{"compound": "CCaFKO3", "space_group": "P-6m2", "method": "HSE06@PBE", "computed electronic band gap [eV]": 6.23}
{"compound": "cubic CdS", "space_group": "F-43m", "method": "PBE0", "computed electronic band gap [eV]": 2.74, "experiment": "band gap = 2.4 eV (zincblende, 300 K, direct)"}